Compound & Space group & System & Method & Remark & Result & experiment \\
\hline
cubic LiCu$_{3}$MnTe$_{4}$ & P$\bar{4}$3m, No. 215 & - & r2SCAN & - & electronic density of states N(E$_{F}$) with SO coupling 0.46 per eV per atom & - \\
rhombohedral YNb$_{2}$Fe$_{9}$ & R$\bar{3}$m, No. 166 & - & r2SCAN+SOC & - & κ (magnetic hardness) 0.45; theoretical (BH)_max 308 kJ/m³; μ₀M_spin 1.27 T & - \\
tetragonal TaNb$_{2}$Al$_{2}$ & P4/mbm, No. 127 & - & r2SCAN & - & average volume per atom 17.0 A^3/atom & - \\
chalcopyrite CuAlS$_{2}$ & I$\bar{4}$2d, No. 122 & - & LDA & - & modulus of elasticity in shear 39 GPa; E-modulus 103 GPa & - \\
hexagonal TiCoB & P$\bar{6}$2m, No. 189 & - & r2SCAN & - & titanium electric field gradient (V$_{zz}$) -1.26 ×10²¹ V/m²; EFG asymmetry (Ti) 0.32; Ti quadrupolar coupling constant C$_{Q}$ (absolute value) 7.52 MHz; max. NQR freq. (Ti) 1.59 MHz; cobalt electric field gradient (V$_{zz}$) 0.28 ×10²¹ V/m²; EFG asymmetry (Co) 0.80 & - \\
alpha-Fe$_{2}$SiO$_{4}$ & - & - & r2SCAN & - & heat of formation -2.02 eV/atom & formation enthalpy = -1480 kJ/mol (orthorhombic) \\
rock-salt YSb & Fm-3m & - & PBEsol+SOC & - & room-temperature resistivity 20.0 μΩ cm & - \\
(0 1 0)-oriented monoclinic AgGa$_{2}$Al$_{3}$ surface & C2/m, No. 12 & 4.3 Å thick film & PBEsol & - & E$_{vac}$ − E$_{F}$ 4.46 eV & - \\
AcRhF7 & P21 & - & r2SCAN & - & closest Rh–F contact distance 1.89 Å; closest Ac–F contact distance 2.47 Å & - \\
Nb4VN5 & P-6m2 & O substituting for N (site 2 of 3), 1 in 20 & HSE03 & - & D(E) averaged from about 0.4 eV below to about 0.4 eV above E$_{F}$ 0.076 states/eV per atom & - \\
CuCd2AuS4 & Cmmm & - & r2SCAN & - & calculated density 6.60 g/cm^3; energy of cohesion 3.07 eV/atom; density of states at the Fermi level 0.046 per eV per atom & - \\
tetragonal Ag$_{2}$BeSnSe$_{4}$ & I$\bar{4}$2m, No. 121 & - & HSE06 with spin-orbit coupling where it matters, over all directions & - & electron band mass 0.15 m0 & - \\
hexagonal Eu$_{3}$N$_{2}$Cl & P6$_{3}$/mmc, No. 194 & - & HSE06 & - & calculated electronic band gap 0.34 eV & - \\
Hf$_{0.1}$Zr$_{0.9}$S$_{3}$ & P2$_{1}$/m, No. 11 & random substitutional alloy & r2SCAN+rVV10 & - & mixing enthalpy 0.0 meV/atom; enthalpic interaction parameter 0.002 eV per shared site; calculated density 3.90 g/cm^3; (V − V$_{Vegard}$)/V$_{Vegard}$ 0.1 % & - \\
orthorhombic TiIn & Pmma, No. 51 & - & TPSS & - & average volume per atom 18.9 A^3/atom & - \\
FrNdCdPo2Te & Cmcm & - & HSE06 & 4f levels left out & calculated E$_{g}$^dir 1.75 eV; calculated E$_{g}$ (with SOC) 1.17 eV & - \\
CaO2 & Pa-3 & - & r2SCAN & - & calculated electronic band gap 4.00 eV & - \\
monoclinic RbCoPuCl$_{6}$ & C2, No. 5 & - & r2SCAN+U+rVV10 & - & magnetic polarization J 0.084 T & - \\
cubic ScAl$_{3}$ (100) on a tetragonal MgH$_{2}$ (100) substrate & - & - & r2SCAN+rVV10 & this method failed a lab check: work of separation & interfacial work of separation 0.988 J/m^2 & - \\
trigonal Ca$_{3}$TeSe$_{2}$ & P$\bar{3}$m1, No. 164 & - & r2SCAN+SOC & - & thermoelectric power of the undoped crystal at 900 K -380 uV/K & - \\
monoclinic Fe$_{2}$RhAl$_{4}$ & P2/m, No. 10 & - & r2SCAN & - & modulus of elasticity in shear 82.8 GPa; E-modulus 206 GPa; Poisson's coefficient ν 0.24; calculated density 5.42 g/cm^3; bulk modulus (K) 132 GPa; universal anisotropic index 0.41 & - \\
(10$\bar{1}$1)-oriented hexagonal YbB$_{2}$ surface & P6/mmm, No. 191 & terminated by B over Yb & r2SCAN & - & displacement of surface boron atoms away from the middle of the slab -0.31 Å & - \\
tetragonal HfMnPt$_{2}$ & P4/mmm, No. 123 & - & r2SCAN & - & ε$_{2}$ at 3 eV excluding the intraband (Drude) term 9.8; ε$_{2}$ at 5 eV excluding the intraband (Drude) term 13 & - \\
tetragonal Ag$_{2}$BeGeO$_{4}$ & I$\bar{4}$, No. 82 & - & HSE06 & - & calculated E$_{g}$^dir 2.50 eV & - \\
Ba2PdAu & P21/m & - & r2SCAN & - & palladium electric field gradient (V$_{zz}$) 5.13 ×10²¹ V/m²; EFG asymmetry (Pd) 0.25; Pd quadrupolar coupling constant C$_{Q}$ (absolute value) 81.8 MHz; max. NQR freq. (Pd) 24.3 MHz & - \\
trigonal InAl$_{5}$N$_{3}$P$_{3}$ & P3m1, No. 156 & neutral V$_\text{P}$ (next to 1 Al and 3 In), supercell size: 48 atoms, reference: pure elements & HSE06 & doubtful: it includes the strain energy of another functional's geometry & defect formation energy -0.71 eV & - \\
MgZrN2 & Pnma & holes & r2SCAN+SOC & - & maximum power factor divided by relaxation time at 600 K with a Seebeck coefficient magnitude of at least 100 μV/K 16 ×10¹⁰ W/(m K² s); maximum power factor divided by relaxation time at 900 K with a Seebeck coefficient magnitude of at least 100 μV/K 36 ×10¹⁰ W/(m K² s) & - \\
tetragonal Sr$_{7}$Bi$_{3}$O$_{2}$ & I4/mmm, No. 139 & - & MACE-MPA-0 (machine-learned potential) & - & stiffness matrix element C44 16.23 GPa; polycrystalline Poisson's ratio ν (Hill average) 0.282; longitudinal sound velocity v$_{l}$ (polycrystalline) 3.249 km s⁻¹; polycrystalline shear wave velocity 1.791 km s⁻¹; Debye temperature from elastic constants 189.3 K & - \\
monoclinic FrAuCl$_{4}$ & C2/c, No. 15 & - & HSE06 & - & calculated E$_{g}$^dir 3.11 eV; calculated E$_{g}$ (with SOC) 2.98 eV; calculated direct band gap with SOC 3.09 eV & - \\
orthorhombic Cd$_{4}$Te$_{3}$S & Pmn2$_{1}$, No. 31 & self-localized hole & r2SCAN+rVV10 & no self-trapped carrier was found & E$_{ST}$ 0.00 eV & - \\
orthorhombic Mg$_{7}$Zn$_{3}$O$_{10}$ & Pmmn, No. 59 & - & a calculation of effective masses (r2SCAN on HSE06's structure, without spin-orbit coupling) & - & direction-averaged hole mass 1.99 m0; hole effective mass in the lightest direction 0.74 m0; DOS effective mass m$_{d}$* for holes 5.37 m0; splitting between the top two valence bands at the VBM 0.09 eV; closest approach in energy of the top valence band to the next lower band around the VBM 0.00 eV; depth of the highest opposite-spin valence state below the valence band maximum 0.00 eV & - \\
orthorhombic BaCaZr$_{2}$O$_{6}$ & Cmmm, No. 65 & - & r2SCAN+SOC & - & spin-orbit-induced spin splitting in the valence band 0.00 meV; k-linear spin-splitting coefficient of the valence band 0.00 eV Å; SOC-induced conduction-band spin splitting 0.00 meV; conduction-band spin-splitting coefficient α 0.00 eV Å & - \\